Calculated properties

[PET-OMAD-S (machine-learned potential)] In₆AlGaAs₄Sb₄ (space group Pm, #6): volume of the conventional unit cell = 478.2 Å³, number of atoms in the cell = 16
[r²SCAN+rVV10] AuIn₂SnBi (space group P3m1, #156): volume of the conventional unit cell = 134.8 Å³, number of atoms in the cell = 5, volume per atom = 26.95 Å³
[DFT (PBE)] TaPbS₂ (space group P6̄m2, #187): volume of the conventional unit cell (Z = 1) = 89.22 Å³, volume per atom = 22.31 Å³
[DFT (PBEsol)] VCuAl (space group I4mm, #107): volume of the conventional unit cell (Z = 2) = 77.53 Å³, volume per atom = 12.92 Å³